Simulation summary

Task: estimate the DFT-PBEsol result for tetragonal Ag$_{2}$AlCu [P4/mmm] (remark: without LO-TO splitting).
Answer: highest zone-center phonon frequency 256 cm-1

Q: What does DFT (r2SCAN) give for the (010) surface of Sr4Ga(CN2)N3 [P21/c] (ending in half a plane of Sr over Sr, from the bulk band edges)?
A: The surface electron affinity is 0.18 eV.

Q: What does DFT (r2SCAN) give for CdZnS2 [I-42d]?
A: The electron Frohlich coupling is 0.559, the electron polaron binding is 22 meV, the electron polaron mass is 0.19 m_e, the hole Frohlich coupling is 1.21, the hole polaron binding is 47 meV and the mean longitudinal polar phonon is 38 meV.

Q: What does DFT (r2SCAN) give for KNaCuF6 [P312]?
A: The quadrupole coupling size (Na) is 2.74 MHz, the highest NQR line (Na) is 1.37 MHz, the field gradient Vzz (Cu) is 14.6 ×10²¹ V/m², the field gradient's asymmetry (Cu) is 0.03, the quadrupole coupling size (Cu) is 77.5 MHz and the highest NQR line (Cu) is 38.7 MHz.

Q: What does DFT (r2SCAN) give for Mg8Ni2In [C2/m]?
A: The plasma frequency is 4.90 eV, the rms Fermi velocity is 7.00 ×10⁵ m/s, the resistivity times mean free path is 15.5 ×10⁻¹⁶ Ω m², the lowest plasma frequency is 4.39 eV, the highest plasma frequency is 5.39 eV and the resistivity times mean free path along best axis is 13.8 ×10⁻¹⁶ Ω m².

Task: estimate the r²SCAN+rVV10 result for tetragonal CaCl$_{2}$CsI [P4/mmm].
Answer: electron density of states mass 1.4 m_e, effective density of conduction states at 300 K 4e+19 per cm³, distance to the next conduction band 0.00 eV, hole mass 1.7 m_e, hole density of states mass 2.8 m_e and effective density of valence states at 300 K 1.2e+20 per cm³

Task: estimate the DFT (r2SCAN) result for tetragonal Al$_{2}$BeCaGd$_{2}$O$_{12}$Si$_{2}$ [I4$_{1}$/acd] (remark: the magnetic order is undecided).
Answer: largest atomic moment 6.86 μB, magnetisation 0.00 T and lead of parallel spins over the best other order 0.0 meV per magnetic atom

Task: estimate the hybrid DFT (HSE06) result for the (100) surface of okayamalite (B$_{2}$Ca$_{2}$O$_{7}$Si) (terminated by O over Ca, from the bulk band edges).
Answer: surface ionization energy 7.13 eV